r2SCAN predicts that MgHf2Pt9 [P4/mmm] has a unit cell volume (Z = 1) of 189.1 Å³.

r²SCAN+rVV10 predicts that Cs₂NiBr₆ [Fm-3m] has a conventional cell volume (Z = 4) of 1147 Å³.

r²SCAN+D4 gives SbBO2F2 [P4bm] a conventional cell volume of 134.3 Å³ and a number of atoms in the cell of 12.

r²SCAN+rVV10 predicts that Cs₂AsTe₃ [P2₁/c] has a unit-cell volume (24 atoms) of 1010 Å³ and a volume per atom of 42.10 Å³.